First-principles data

GGA-PBEsol gives tetragonal TaAgNi2 [I4/mmm, no. 139] a volume of 13 Å³/atom.
r²SCAN predicts that rhombohedral K2Zn3ScF12 [R-3m, no. 166] has a nearest neighbours (Zn–F) of 1.93 Å, a nearest neighbours (Sc–F) of 2.01 Å and a nearest neighbours (K–F) of 3.00 Å.
r²SCAN+rVV10 predicts that monoclinic BiMnRhSe4 [P21/m, no. 11] has a largest atomic moment of 4.27 μB, a magnetisation of 0.00 T and a lead of parallel spins over the best other order of -39 meV per magnetic atom.
r²SCAN+rVV10 predicts that Ba2MgP2 [Cmc21] has a bulk modulus of 42 GPa.
r²SCAN with HSE06 band edges gives a NbB/4H-SiC(000-1) stack (remark: this method failed its lab check) an electron barrier of 1.49 eV and a hole barrier of 1.65 eV.
r²SCAN+U gives AmTiSi3O9 [P-6c2] a states at Fermi level with spin-orbit coupling of 0.46 per eV per atom.
r²SCAN gives LiTl4F5 [I4/m] (remark: without LO-TO splitting) a highest zone-center phonon of 440 cm-1.
r²SCAN predicts that monoclinic Ba6Hf4ReTcO18 [P2/m, no. 10] has a shear modulus of 108 GPa and a Young's modulus of 269 GPa.
r²SCAN predicts that orthorhombic HfTaCr [Imma, no. 74] has a permittivity at 633 nm (ε1) of -0.86 and a permittivity at 633 nm (ε2) of 31.
Stillinger-Weber (force field) gives rhombohedral ordered CdS0.8Te0.2 [R3m, no. 160] a shear modulus (Hill average) of 34.69 GPa, a Young's modulus (Hill average) of 86.75 GPa, an elastic constant C11 of 106.2 GPa, an elastic constant C12 of 36.00 GPa, an elastic constant C13 of 31.73 GPa and an elastic constant C33 of 110.3 GPa.
r²SCAN gives the (001) surface plane of orthorhombic BaCaSn [Pnma, no. 62] (4.8 Å film) a surface electron affinity of 1.6 eV.
Stillinger-Weber (force field) predicts that tetragonal ordered ZnS0.4Te0.6 [I-4m2, no. 119] has a lowest optical phonon at the zone centre (negative if imaginary) of 41.74 cm⁻¹.